We ran r2SCAN on anatase TiO2 in I41/amd and found that its driving force (−ΔE) for reaction with solid copper is 0.00 eV per Cu atom and its mass of Cu taken up in step 1 relative to initial sample mass is 0.0 %.